First-principles data

Q: What does GFN1-xTB (tight binding) give for Ga4P3As (space group R-3m)?
A: The volume of the conventional unit cell (hexagonal axes) is 451.6 Å³ and the number of formula units Z is 3.

Task: estimate the MACE-MPA-0 (machine-learned potential) result for LuScGe2O7 (space group C2).
Answer: volume of the conventional unit cell (22 atoms) 290.9 Å³ and volume per atom 13.22 Å³

Q: What does SevenNet-l3i5 (machine-learned potential) give for monoclinic Ga2AlBN4 (space group Pm)?
A: The cell volume (8 atoms) is 79.56 Å³ and the volume per atom is 9.944 Å³.

Q: What does r²SCANh give for AgSbTe (space group C2/m)?
A: The unit cell volume (12 atoms) is 357.5 Å³.

Q: What does HSEsol give for orthorhombic cesium sulphate?
A: The unit-cell volume (Z = 4) is 551.0 Å³.

Q: What does r2SCAN meta-GGA give for hexagonal Cu4AuZn (space group P6/mmm)?
A: The unit cell volume is 77.58 Å³ and the number of formula units Z is 1.

Q: What does PET-MAD-S 1.6 (machine-learned potential) give for orthorhombic InAl2As2Sb (space group Imm2)?
A: The unit cell volume is 320.0 Å³ and the number of atoms in the cell is 12.

Task: estimate the HISS+SOC result for ZrTaAg (space group P4/nmm).
Answer: volume of the conventional unit cell 115.8 Å³ and number of atoms in the cell 6

Task: estimate the r²SCAN+U+rVV10 result for monoclinic cobaltosic oxide (Co3O4) (space group C2/m).
Answer: volume of the unit cell 144.5 Å³ and number of atoms in the cell 14

Task: estimate the DFT (PBEsol) result for orthorhombic Ti3N (space group Cmmm).
Answer: volume of the conventional unit cell (8 atoms) 107.1 Å³ and volume per atom 13.39 Å³

Q: What does r²SCAN+rVV10 give for K2MnS3 (space group Cmcm)?
A: The cell volume is 591.6 Å³, the number of atoms in the cell is 24 and the volume per atom is 24.65 Å³.

Q: What does HSE06 hybrid DFT give for orthorhombic KNbTeO6 (space group Ima2)?
A: The volume of the unit cell (36 atoms) is 542.9 Å³.

Q: What does PET-OMAD-S (machine-learned potential) give for orthorhombic Pb3Hf3N8 (space group Imm2)?
A: The volume of the unit cell is 396.7 Å³ and the number of formula units Z is 2.

Q: What does HSEsol give for triclinic Ag16Al15SbTe8Se24 (space group P1)?
A: The conventional cell volume is 1635 Å³ and the number of atoms in the cell is 64.

Task: estimate the r²SCAN+rVV10 result for FeBr3 (space group P63/mcm).
Answer: conventional cell volume 221.3 Å³, number of atoms in the cell 8 and volume per atom 27.66 Å³

Q: What does MACE-MPA-0 (machine-learned potential) give for Lu2Cu2SrPbTe6 (space group Amm2)?
A: The conventional cell volume (24 atoms) is 700.8 Å³.